Computed values

Crystal & Symmetry & Method & Result \\
\hline
Co4PtPd4 & I4/mmm, tetragonal & MACE-MPA-0 (machine-learned potential) & volume of the conventional unit cell (18 atoms) 245.5 Å³ \\
CsRbSnBr6 & F-43m & DFT-PBE & volume of the conventional unit cell (36 atoms) 1376 Å³ \\
Zr2CSe MAX phase & - & SevenNet-0 (machine-learned potential) & volume of the conventional unit cell (Z = 2) 133.6 Å³ \\
CBi2 & P-3m1 & r2SCAN+rVV10 & volume of the conventional unit cell 493.4 Å³; number of formula units Z 6 \\
InSnCrF6 & P3, trigonal & rVV10 & volume of the conventional unit cell 144.3 Å³; number of formula units Z 1 \\
Cu3Al & Pmmn, orthorhombic & DFT (r2SCAN) & volume of the conventional unit cell (8 atoms) 96.32 Å³ \\
Hf2TiN3 & Immm & DFT (r2SCAN) & volume of the conventional unit cell (Z = 2) 131.9 Å³ \\
Mg2NiZn & Fm-3m, cubic & PET-OMat-S (machine-learned potential) & volume of the conventional unit cell (16 atoms) 250.4 Å³ \\